DFT results

Au3 Pd2 Y3 (space group No. 189) by r²SCAN -> unscreened Drude plasma energy 3.85 eV, minimum principal-axis bare plasma energy ħω_p,min 3.67 eV, lowest-energy plasmon 11.39 eV, plasmonic FOM (−Re ε/Im ε) at 633 nm 0.41, percentage of solar radiation absorbed by an opaque slab 41 %, luminous transmittance of a 10 nm thick film 39 %
Ba2GaAsN (space group P21/m) by r2SCAN+rVV10 -> average imaginary part of the interband relative permittivity (800–2500 nm) 5.0
Cr1 Ge1 Te6 (space group No. 12) by r2SCAN+rVV10 -> Fermi-level DOS projected onto Cr 3d orbitals (per eV per Cr atom) 0.21, Fermi-level DOS projected onto Ge 4s orbitals (per eV per Ge atom) 0.10, Fermi-level DOS projected onto Ge 4p orbitals (per eV per Ge atom) 0.074, Fermi-level DOS projected onto Te 5s orbitals (per eV per Te atom) 0.008, Fermi-level DOS projected onto Te 5p orbitals (per eV per Te atom) 0.34
hcp Tb (space group P63/mmc) by r²SCAN -> plasma frequency ω_p 3.39 eV, rms electron group velocity at E_F 3.48 ×10⁵ m/s, product of electrical resistivity ρ and carrier mean free path λ 15.9 ×10⁻¹⁶ Ω m², lowest Drude plasma frequency 3.34 eV, largest principal value of ω_p 3.50 eV, resistivity × MFP along the best axis 13.5 ×10⁻¹⁶ Ω m²
ScTiOsO6 (space group P321) by r2SCAN+U -> G 85 GPa, Young's modulus (Y) 222 GPa
Cu2 Hf1 Pd9 (space group No. 123) by r²SCAN -> mean atomic volume 15 A^3/atom
delta-Ni₂Al₃ by r²SCAN -> phonon cutoff energy 51 meV
Co2 Rh3 Ru3 (space group No. 25), +1.5% [010]/[001] shear strain by PBEsol -> mean density of states in a window of roughly ±0.2 eV centred on E_F 1.240 states/eV per atom, spin polarization near E_F 3.48 %, largest local magnetic moment (spin contribution) 1.234 μB, strain energy E_s 0.897 meV/atom, shear stress τ 1.526 GPa
As2 Ca1 (space group No. 63) by r²SCAN -> width of the hyperbolic frequency range 0.75 eV, average imaginary part of the interband relative permittivity (800–2500 nm) 18
Cu2 Se2 Te1 Zr1 (space group No. 44) by PET-MAD-S 1.6 (machine-learned potential) -> E_f -0.6 eV/atom
Re1 S5 Se1 Ta2 (space group No. 8), 2D slab, 2 monolayers by rev-vdW-DF2 -> mean density of states in a window of roughly ±0.2 eV centred on E_F 0.409 states/eV per atom
Co2 Sn1 (space group No. 63), (111) surface by r²SCAN (remark: perhaps lowered by a distortion) -> surface energy 0.6 J/m2
calcite-type aluminum orthoborate by r²SCAN -> crystal density 3.60 g/cc, decomposition energy (negative if stable) 2 meV/atom, cohesive energy (E_coh) 6.62 eV/atom
Fr2 O8 V3 (space group No. 100) by r2SCAN+U -> effective density of states in the valence band at room temperature 4e+20 per cm³, energy offset ΔE to the next same-spin valence band 0.00 eV, splitting between the highest spin-up and highest spin-down valence states 1.93 eV
C₃₄H₂₀F₄O₂ (space group No. 2) by r2SCAN + SOC -> hole-band spin splitting 0.00 meV, spin-splitting parameter α of the valence band 0.00 eV Å, conduction-band spin splitting 0.00 meV, spin-splitting coefficient α_CB 0.00 eV Å
Li2NiSiO4 (space group Pc) by r2SCAN+U -> density-of-states mass of conduction electrons 20 m₀, N_C (300 K) 2.3e+21 per cm³, gap to the next-higher conduction band in the same spin channel 0.00 eV, hole effective mass m_p* 9.8 m₀, m*_DOS,h 6.8 m₀, effective density of states in the valence band at room temperature 4.4e+20 per cm³